Hf-Ta-Nb compound HfTaNb (P3m1) / PET-OMAD-S (machine-learned potential) / cell volume V: 56.22 Å³ / number of formula units Z: 1
Cs₂CaH₄ (cesium calcium hydride) (I4/mmm) / r2SCAN+rVV10 / cell volume V (14 atoms): 318.1 Å³
InGaBSb₃ (Imm2) / PET-MAD-S 1.6 (machine-learned potential) / cell volume V (Z = 2): 320.0 Å³
Gd-Al compound Gd₃Al (Pm-3m) / DFT (r2SCAN) / cell volume V: 111.4 Å³ / number of atoms in the cell: 4
Au (Fm-3m) / EAM (force field) / cell volume V (4 atoms): 67.91 Å³
NbTiMoN₃ (niobium titanium molybdenum nitride) (Amm2) / optB88-vdW / cell volume V (Z = 2): 123.6 Å³
Ca-Mg-Ag compound CaMg₂Ag₄ (I4/mmm) / DFT (r2SCAN) / cell volume V (Z = 2): 283.8 Å³
Ti₂WO₆ (titanium tungsten oxide) (P2₁/c) / DFT (r2SCAN) / cell volume V (Z = 4): 383.0 Å³ / volume per atom: 10.64 Å³
Mg₃Al₂Si₃O₁₂ (Ia-3d) / HSE06+D3 / cell volume V (160 atoms): 1464 Å³
HfTi₂N₃ (hafnium titanium nitride) (P-3m1) / SevenNet-l3i5 (machine-learned potential) / cell volume V (6 atoms): 62.07 Å³
Cd₄S₂SeTe (I-4) / rSCAN / cell volume V: 456.3 Å³ / number of atoms in the cell: 16
In₂Ga₃Al₃N₈ (indium gallium aluminum nitride) (Cm) / SevenNet-0 (machine-learned potential) / cell volume V: 394.5 Å³ / number of formula units Z: 2
Sr₂RuPbO₆ (strontium ruthenium lead oxide) (I4/m) / DFT-PBE / cell volume V (Z = 2): 289.8 Å³
Si3P4 (P63/m) / DFT-PBEsol / cell volume V (14 atoms): 297.3 Å³
Ta₂Nb₃C₅ (tantalum niobium carbide) (R-3m) / DFT (r2SCAN) / cell volume V (hexagonal axes): 335.9 Å³ / number of formula units Z: 3
In3GaP4 (P-43m) / PET-OMat-S (machine-learned potential) / cell volume V: 199.7 Å³ / number of atoms in the cell: 8
Co2Ni2GeSi3 (Pm) / GFN1-xTB (tight binding) / cell volume V: 103.6 Å³ / number of formula units Z: 1 / volume per atom: 12.95 Å³
LiAlS₂ (lithium aluminum sulfide) (R3m) / r2SCAN0 / cell volume V (hexagonal axes): 204.2 Å³ / number of atoms in the cell: 12 / volume per atom: 17.02 Å³
RuSi2 (Fm-3m) / r2SCAN+rVV10 / cell volume V (Z = 4): 179.0 Å³
1T-TaS₂ (P-3m1) / r2SCAN+D3(BJ) / cell volume V: 57.95 Å³ / number of formula units Z: 1 / volume per atom: 19.32 Å³
CsLaS₂ (cesium lanthanum sulfide) (R3m) / PET-MAD-S 1.6 (machine-learned potential) / cell volume V (hexagonal axes, 12 atoms): 392.2 Å³
YBi₃Se₆ (yttrium bismuth selenide) (P2₁/m) / r2SCAN+rVV10 / cell volume V (20 atoms): 566.0 Å³
CsNaSi2O5 (Pna21) / DFT (r2SCAN) / cell volume V (Z = 8): 1131 Å³
wurtzite InSb (P63mc) / DFT (r2SCAN) / cell volume V: 141.0 Å³ / number of atoms in the cell: 4